rhombohedral cesium chromium oxide (CsCrO2) (R-3m, rhombohedral) by r2SCAN+U (remark: the magnetic order is undecided) => total magnetic moment per formula unit 3.0 μB
orthorhombic Tm-Zn compound TmZn2 (Imma, orthorhombic) by DFT-r2SCAN (remark: 4f moments left out) => total magnetic moment 0.00 μB/formula unit
orthorhombic Zr3Be3Si2B (Cmcm, orthorhombic) by DFT-r2SCAN => net moment 0.00 μB/formula unit
orthorhombic PdPS (Pbcn, orthorhombic) by r2SCAN+rVV10 => total magnetic moment per formula unit 0.00 μB
triclinic Ni-Pt compound Ni5Pt6 (P1, triclinic) by DFT-r2SCAN => total magnetic moment 6.63 μB per formula unit
SrBi2Nb2O9 (I4/mmm) by DFT-r2SCAN => magnetic moment per formula unit 0.00 μB
TaVSe5 (Pm) by SCAN => total magnetic moment per formula unit 0.25 μ_B
SrNdGaO4 (I4mm) by DFT-r2SCAN (remark: 4f moments left out) => magnetic moment 0.00 μB per formula unit
orthorhombic nickel iron oxide (NiFe2O4) (Ima2, orthorhombic) by DFT-HSE06 => net moment per formula unit 0.00 μB
tetragonal Cr-Ru-Pt compound Cr2RuPt9 (P4/mmm, tetragonal) by DFT-r2SCAN => magnetic moment 2.80 μB/formula unit
monoclinic Mn4Co4Si3Ge (Pm, monoclinic) by DFT-r2SCAN => magnetic moment 15.92 μB per formula unit
Cu2BeSnSe4 (I-4) by DFT-HSE06 => total spin moment 0.00 μB per formula unit